RbNpTeSe (R3m, #160) was studied in r²SCAN+rVV10, where its zz component of the Se electric-field-gradient tensor in its principal axis system equals 0.53 ×10²¹ V/m² and its asymmetry parameter η of the Se EFG tensor equals 0.02.
Within r2SCAN, ThRuSi3 (I4mm, #107) is found to have a zz component of the Th electric-field-gradient tensor in its principal axis system of 6.21 ×10²¹ V/m², an asymmetry parameter η of the Th EFG tensor of 0.00, a magnitude of CQ(Th) of 467 MHz, a highest pure quadrupole resonance frequency of thorium of 140 MHz, a zz component of the Ru electric-field-gradient tensor in its principal axis system of -5.36 ×10²¹ V/m² and an asymmetry parameter η of the Ru EFG tensor of 0.00.
Within r²SCAN+U, MnFeO(BO3) (Pnma, #62) is found to have a zz component of the B electric-field-gradient tensor in its principal axis system of 2.70 ×10²¹ V/m², an asymmetry parameter η of the B EFG tensor of 0.23, a magnitude of CQ(B) of 2.65 MHz and a highest pure quadrupole resonance frequency of boron of 1.34 MHz.
Within r2SCAN, BaCuF4 (Cmc21, #36) is found to have a zz component of the Ba electric-field-gradient tensor in its principal axis system of 6.95 ×10²¹ V/m², an asymmetry parameter η of the Ba EFG tensor of 0.70, a magnitude of CQ(Ba) of 39.7 MHz, a highest pure quadrupole resonance frequency of barium of 21.4 MHz, a zz component of the Cu electric-field-gradient tensor in its principal axis system of -21.5 ×10²¹ V/m² and an asymmetry parameter η of the Cu EFG tensor of 0.06.
La4BiAs2 (Cmcm, #63) was studied in r²SCAN+rVV10, where its zz component of the Bi electric-field-gradient tensor in its principal axis system equals -21.9 ×10²¹ V/m², its asymmetry parameter η of the Bi EFG tensor equals 0.87, its magnitude of CQ(Bi) equals 224 MHz, its highest pure quadrupole resonance frequency of bismuth equals 34.9 MHz, its zz component of the As electric-field-gradient tensor in its principal axis system equals -1.42 ×10²¹ V/m² and its asymmetry parameter η of the As EFG tensor equals 0.62.
Within r²SCAN+rVV10, BaO (P63/mmc) is found to have a zz component of the Ba electric-field-gradient tensor in its principal axis system of -1.07 ×10²¹ V/m², an asymmetry parameter η of the Ba EFG tensor of 0.00, a magnitude of CQ(Ba) of 6.08 MHz, a highest pure quadrupole resonance frequency of barium of 3.04 MHz, a zz component of the O electric-field-gradient tensor in its principal axis system of -0.36 ×10²¹ V/m² and an asymmetry parameter η of the O EFG tensor of 0.00.
Within r2SCAN, LiAcAsH (P4/nmm, #129) is found to have a zz component of the As electric-field-gradient tensor in its principal axis system of 5.33 ×10²¹ V/m², an asymmetry parameter η of the As EFG tensor of 0.00, a magnitude of CQ(As) of 40.1 MHz, a highest pure quadrupole resonance frequency of arsenic of 20.0 MHz, a zz component of the H electric-field-gradient tensor in its principal axis system of -0.017 ×10²¹ V/m² and an asymmetry parameter η of the H EFG tensor of 0.00.
CsYCdCl6 (P312, #149) was studied in r²SCAN+rVV10, where its zz component of the Cs electric-field-gradient tensor in its principal axis system equals -4.42 ×10²¹ V/m², its asymmetry parameter η of the Cs EFG tensor equals 0.00, its magnitude of CQ(Cs) equals 0.366 MHz, its highest pure quadrupole resonance frequency of cesium equals 0.079 MHz, its zz component of the Y electric-field-gradient tensor in its principal axis system equals -0.156 ×10²¹ V/m² and its asymmetry parameter η of the Y EFG tensor equals 0.00.